Computed values

Crystal	Space group	Functional	Result
La2(C3H2O6)3·6H2O	R32	r2SCAN+rVV10	La 5d orbital occupancy per atom 1.1; La 5d-band center vs. VBM (occupied states) -3.94 eV; La 4f orbital occupancy per atom 0.2; La 4f-band center vs. VBM (occupied states) -2.74 eV; H 1s orbital occupancy per atom 0.4; H 1s-band center vs. VBM (occupied states) -7.07 eV
AgAl2B2O7	C2	DFT (r2SCAN)	O 2p orbital occupancy per atom 5.1; O 2p-band center vs. VBM (occupied states) -2.97 eV
C18H14Cl2PdS2	P-1	r2SCAN+rVV10	Cl 3p orbital occupancy per atom 5.5; Cl 3p-band center vs. VBM (occupied states) -1.52 eV
intermetallic Ba2Pt5Ga4	Fmmm	DFT (r2SCAN)	Ga 4p orbital occupancy per atom 2.3; gallium 4p band centre (filled states only, Fermi level at zero) -3.62 eV
magnesium scandium hafnium sulfide MgScHfS4	Imma	DFT (r2SCAN)	Sc 3d orbital occupancy per atom 1.7; Hf 5d orbital occupancy per atom 2.7; S 3p orbital occupancy per atom 4.9; sulfur 3p band centre (filled states only, Fermi level at zero) -4.72 eV
ScIr3Si7	R-3c	DFT (r2SCAN)	Sc 3d orbital occupancy per atom 1.8; scandium 3d band centre (filled states only, Fermi level at zero) -3.55 eV; Ir 5d orbital occupancy per atom 8.0; iridium 5d band centre (filled states only, Fermi level at zero) -4.85 eV; Si 3p orbital occupancy per atom 2.7; silicon 3p band centre (filled states only, Fermi level at zero) -5.62 eV
barium strontium platinum boride BaSrPt8B2	P6/mmm	DFT (r2SCAN)	Ba 5p orbital occupancy per atom 5.9; barium 5p band centre (filled states only, Fermi level at zero) -12.94 eV; Pt 5d orbital occupancy per atom 9.0; platinum 5d band centre (filled states only, Fermi level at zero) -3.14 eV; B 2p orbital occupancy per atom 2.6; boron 2p band centre (filled states only, Fermi level at zero) -5.04 eV
Gd2GaGe	Amm2	DFT (r2SCAN)	Gd 5d orbital occupancy per atom 2.1; gadolinium 5d band centre (filled states only, Fermi level at zero) -1.97 eV; Gd 4f orbital occupancy per atom 7.0; gadolinium 4f band centre (filled states only, Fermi level at zero) -5.42 eV; Ga 4s orbital occupancy per atom 1.1; gallium 4s band centre (filled states only, Fermi level at zero) -6.33 eV
intermetallic Ta2Nb6V	P-1	DFT (r2SCAN)	Ta 5d orbital occupancy per atom 4.0; tantalum 5d band centre (filled states only, Fermi level at zero) -1.70 eV; Nb 4d orbital occupancy per atom 4.3; niobium 4d band centre (filled states only, Fermi level at zero) -1.70 eV; V 3d orbital occupancy per atom 3.8; vanadium 3d band centre (filled states only, Fermi level at zero) -1.34 eV
barium cobalt arsenide BaCo6As4	I4/mmm	DFT (r2SCAN)	As 4p orbital occupancy per atom 3.9; arsenic 4p band centre (filled states only, Fermi level at zero) -4.51 eV
InSb2Se4Cl	C2/m	r2SCAN+rVV10	In 5s orbital occupancy per atom 1.0; In 5s-band center vs. VBM (occupied states) -5.91 eV; In 5p orbital occupancy per atom 1.5; Sb 5s orbital occupancy per atom 1.9; Sb 5s-band center vs. VBM (occupied states) -8.22 eV; Sb 5p orbital occupancy per atom 2.5
cesium thallium bromide Cs4TlBr5	I4	r2SCAN+rVV10	Cs 5p orbital occupancy per atom 6.0; Cs 5p-band center vs. VBM (occupied states) -6.89 eV; Tl 6s orbital occupancy per atom 2.0; Tl 6s-band center vs. VBM (occupied states) -3.35 eV; Tl 6p orbital occupancy per atom 0.8; Br 4p orbital occupancy per atom 5.7